DFT results

When Ti2ScTe4 in C2/m is calculated with DFT-HSE06, the calculated band gap is 0.54 eV. We ran r²SCAN+rVV10 on the (110) surface of SnSiS3 in P21/c (ending in S (out of 3 S) over S, S (out of SnS), Si, Si, S, Sn (out of SnS), 2 S (out of 3 S) and Sn, from the bulk band edges) and found that its surface electron affinity is 4.23 eV. We ran DFT-r2SCAN on Zr8C3N4 in C2/m (remark: metallic, and in good metals electrons carry most of the heat) and found that its electronic thermal conductivity by Wiedemann Franz at 300 K is 31 W/(m K), its bulk over shear modulus is 1.44, its longitudinal sound speed is 8.00 km/s, its transverse sound speed is 4.81 km/s, its mean sound speed is 5.32 km/s, its Debye temperature is 667 K and its minimum lattice thermal conductivity is 1.7 W/(m K). When CuNiO2 in C2/m (-1% biaxial strain in the (001) plane) is calculated with r²SCAN+SOC (remark: doubtful), the largest spin moment on one atom is 1.519 μB and the largest orbital moment on one atom, in size is 0.075 μB. When CoKC4O4 in I-4 is calculated with BEEF-vdW (remark: doubtful: it includes the strain energy of another functional's geometry), the formation energy is -0.92 eV/atom. We ran DFT-r2SCAN on tribarium silicate in P-43m and found that its bulk over shear modulus is 2.60, its longitudinal sound speed is 4.85 km/s, its transverse sound speed is 2.44 km/s, its mean sound speed is 2.74 km/s, its Debye temperature is 309 K and its minimum lattice thermal conductivity is 0.78 W/(m K). We ran r²SCAN+rVV10 on Ia-3 In2O3(100) on P42/mmc PtS(101) and found that its work of separation is 1.20 J/m², its shortest distance across is 1.97 Å and its interface dipole is 0.10 eV. When AlPdNiLa in R3m is calculated with DFT-r2SCAN, the field gradient Vzz (Al) is 3.49 ×10²¹ V/m², the field gradient's asymmetry (Al) is 0.00, the quadrupole coupling size (Al) is 12.4 MHz and the highest NQR line (Al) is 3.71 MHz. When Heusler GaMnCo2 in Fm-3m is calculated with DFT-r2SCAN, the site moments (Co) is 0.89 μB, the site moments (Mn) is 2.95 μB and the site moments (Ga) is -0.08 μB. Experiment gives it an ordered moment of 0.5 μB (L2_1, for Co) and an ordered moment of 3 μB (L21, for Mn). When orthorhombic SrCO3(001)/SiC(111)B (F-43m) is calculated with r²SCAN+rVV10 with HSE06 band edges, the valence offset (film less substrate) is -3.45 eV and the conduction offset (film less substrate) is 0.73 eV. When CrAu4 in I4/m is calculated with DFT-r2SCAN, the rms displacement at 298 K (Cr, c) is 0.091 Å, the rms displacement at 298 K (Cr, perpendicular to c) is 0.092 Å, the rms displacement at 298 K (Au, c) is 0.092 Å and the rms displacement at 298 K (Au, perpendicular to c) is 0.092 Å. When electrons in Hg2Cr2O8·H2O in C2/c is calculated with r²SCAN + SOC, the Seebeck coefficient at 300 K (doping 1e+18 per cm³) is -722 μV/K, the Seebeck coefficient at 300 K (doping 1e+19 per cm³) is -524 μV/K, the Seebeck coefficient at 300 K (doping 1e+20 per cm³) is -326 μV/K and the Seebeck coefficient at 300 K (doping 1e+21 per cm³) is -128 μV/K. When wurtzite ZnSe in P63mc (+1% uniaxial strain along [11-20], other dimensions held) is calculated with PBEsol+U, the energy relative to the unstrained cell is 0.714 meV/atom and the uniaxial stress, positive in tension is 1.010 GPa. When Ag2SrBS4 in I-42m is calculated with DFT-r2SCAN, the colour CIELAB (L*) is 40, the colour CIELAB (a*) is 6, the colour CIELAB (b*) is -10 and the colour CIELAB (C*) is 12. When Cu2TlBr2Cl in Cmcm is calculated with r²SCAN+rVV10, the field gradient Vzz (Br) is 18.2 ×10²¹ V/m², the field gradient's asymmetry (Br) is 0.81, the quadrupole coupling size (Br) is 136 MHz, the highest NQR line (Br) is 74.8 MHz, the field gradient Vzz (Cl) is 3.50 ×10²¹ V/m² and the field gradient's asymmetry (Cl) is 0.12. We ran rev-vdW-DF2 on Hf4Te3SH4Br4 in R3m and found that its formation energy is -1.10 eV/atom. When CsKGeSe2S in C2/m is calculated with r²SCAN+rVV10, the electron density of states mass is 1.0 m_e, the effective density of conduction states at 300 K is 2.7e+19 per cm³, the distance to the next conduction band is 0.79 eV, the hole mass is 2.1 m_e, the hole density of states mass is 2.7 m_e and the effective density of valence states at 300 K is 1.1e+20 per cm³. When Zn5Rh6Mg in Immm is calculated with DFT-r2SCAN, the wavelength (dip in reflectance) is 590 nm and the reflectance (dip in reflectance) is 44 %. We ran RPBE on a (112)-oriented surface of diplatinum silicide in I4/mmm and found that its work function is 5.05 eV. Experiment gives Pt2Si (I4/mmm) a work function of 5.6 eV. We ran r²SCAN+rVV10 on C16H21NOTi in P-1 and found that its nearest neighbours (H–C) is 1.08 Å, its nearest neighbours (N–C) is 1.36 Å, its nearest neighbours (C–C) is 1.38 Å, its nearest neighbours (C–O) is 1.38 Å and its nearest neighbours (N–Ti) is 1.99 Å. When clathrate-I Au3Ba4Ge20 is calculated with DFT-r2SCAN, the mean Bader basin volume (Ba) is 27.9 Å³, the mean Bader basin volume (Au) is 27.7 Å³ and the mean Bader basin volume (Ge) is 22.1 Å³. When Ti8C4O3 in C2/m is calculated with DFT-r2SCAN, the width of hyperbolic range is 0.00 eV and the mean interband ε2 from 800 to 2500 nm is 37. We ran DFT-r2SCAN on AuIr2Ba6 in P-31m and found that its electrons outside the atoms per formula unit is 0.13. We ran r²SCAN + SOC on p-type carriers in AlGaZnTe2Se2 in P1 and found that its Seebeck coefficient at 300 K (doping 1e+18 per cm³) is 451 μV/K, its Seebeck coefficient at 300 K (doping 1e+19 per cm³) is 261 μV/K, its Seebeck coefficient at 300 K (doping 1e+20 per cm³) is 112 μV/K and its Seebeck coefficient at 300 K (doping 1e+21 per cm³) is 52 μV/K.